DFT results

1. VFe2Zn (P4/mmm): r²SCAN N(EF) 0.51 per eV per atom